Computed values

Within HSE06 with spin–orbit coupling, positive charge carriers (holes) in orthorhombic tin monoxide (Cmce) is found to have an absolute Seebeck coefficient S(T = 300 K) at doping level N = 1e+18 cm⁻³ of 578 uV/K, an absolute Seebeck coefficient S(T = 300 K) at doping level N = 1e+19 cm⁻³ of 382 uV/K, an absolute Seebeck coefficient S(T = 300 K) at doping level N = 1e+20 cm⁻³ of 201 uV/K and an absolute Seebeck coefficient S(T = 300 K) at doping level N = 1e+21 cm⁻³ of 65 uV/K.

Within DFT (PBEsol), tetragonal Sc3Co2Zn (P4/mmm) is found to have a ΔEf of -0.37 eV/atom.